Computed values

crystal & space group & method & result \\
\hline
CoNiPd & I4mm & r2SCAN meta-GGA & E_above_hull 65 meV atom⁻¹; energy of cohesion 4.45 eV per atom; density of states at the Fermi level 0.74 per eV per atom; unrenormalised electronic heat capacity coefficient 5.22 mJ/(mol K²); mass density 10.17 g/cm^3 \\
BaPt5Si12 & C2/m & r2SCAN meta-GGA & E_above_hull 9 meV atom⁻¹; energy of cohesion 5.31 eV per atom; density of states at the Fermi level 0.17 per eV per atom; unrenormalised electronic heat capacity coefficient 7.2 mJ/(mol K²); mass density 7.87 g/cm^3; formation energy with SOC -0.506 eV per atom \\
Zr3Ti3CoAs2 & P-62m & r2SCAN meta-GGA & E_above_hull 16 meV atom⁻¹; energy of cohesion 5.43 eV per atom; density of states at the Fermi level 1.01 per eV per atom; unrenormalised electronic heat capacity coefficient 21.51 mJ/(mol K²); mass density 6.64 g/cm^3 \\
Ca2LaZn2Ga2 & R-3m & r2SCAN meta-GGA & E_above_hull 22 meV atom⁻¹; energy of cohesion 2.87 eV per atom; density of states at the Fermi level 0.48 per eV per atom; unrenormalised electronic heat capacity coefficient 7.91 mJ/(mol K²); mass density 4.44 g/cm^3 \\
ordered Ca3Ga0.5Al0.5 & I4/mmm & r2SCAN meta-GGA & E_above_hull 66 meV atom⁻¹; energy of cohesion 2.55 eV per atom; density of states at the Fermi level 0.79 per eV per atom; unrenormalised electronic heat capacity coefficient 7.48 mJ/(mol K²); mass density 2.07 g/cm^3 \\
BaRh2Zn2 & Fddd & r2SCAN meta-GGA & E_above_hull 72 meV atom⁻¹; energy of cohesion 3.52 eV per atom; density of states at the Fermi level 0.36 per eV per atom; unrenormalised electronic heat capacity coefficient 4.20 mJ/(mol K²); mass density 7.58 g/cm^3 \\
Dy5Sb3 & P63/mcm & r²SCAN+rVV10 & E_above_hull 0.0 meV atom⁻¹; density of states at the Fermi level 0.68 per eV per atom; unrenormalised electronic heat capacity coefficient 12.80 mJ/(mol K²); mass density 9.11 g/cm^3; non-4f contribution to the total magnetic moment 0.00 μB per formula unit; formation energy with SOC -1.114 eV per atom \\
Sc2SbTe & P63/mmc & r²SCAN+rVV10 & E_above_hull 0.0 meV atom⁻¹; energy of cohesion 4.72 eV per atom; density of states at the Fermi level 0.61 per eV per atom; unrenormalised electronic heat capacity coefficient 5.76 mJ/(mol K²); mass density 5.58 g/cm^3; formation energy with SOC -1.282 eV per atom \\
YMg2CBi & P4/mmm & r2SCAN meta-GGA & E_above_hull 30 meV atom⁻¹; energy of cohesion 3.91 eV per atom; density of states at the Fermi level 0.09 per eV per atom; unrenormalised electronic heat capacity coefficient 1.10 mJ/(mol K²); mass density 5.90 g/cm^3; formation energy with SOC -0.408 eV per atom \\
Y8Ge5Sb & I-4 & r2SCAN meta-GGA & E_above_hull 19 meV atom⁻¹; energy of cohesion 4.95 eV per atom; density of states at the Fermi level 0.57 per eV per atom; unrenormalised electronic heat capacity coefficient 18.9 mJ/(mol K²); mass density 5.61 g/cm^3; formation energy with SOC -1.034 eV per atom \\
YZr2Cu4Ge4 & Immm & r2SCAN meta-GGA & E_above_hull 31 meV atom⁻¹; energy of cohesion 4.81 eV per atom; density of states at the Fermi level 0.38 per eV per atom; unrenormalised electronic heat capacity coefficient 9.9 mJ/(mol K²); mass density 7.57 g/cm^3 \\
BaPdCuGa2 & P4/nmm & r2SCAN meta-GGA & E_above_hull 71 meV atom⁻¹; energy of cohesion 3.61 eV per atom; density of states at the Fermi level 0.47 per eV per atom; unrenormalised electronic heat capacity coefficient 5.50 mJ/(mol K²); mass density 7.01 g/cm^3 \\